Simulation summary

Calculations on C<sub>38</sub>H<sub>32</sub>F<sub>2</sub>N<sub>2</sub>Si<sub>2</sub> in P-1, no. 2 with r2SCAN+rVV10 shifted to the HSE06 gap yield a refractive index at 589 nm (at 22° from a) of 1.73, a refractive index at 589 nm (at 18° from c) of 1.87 and a refractive index at 589 nm (at 25° from b) of 2.19.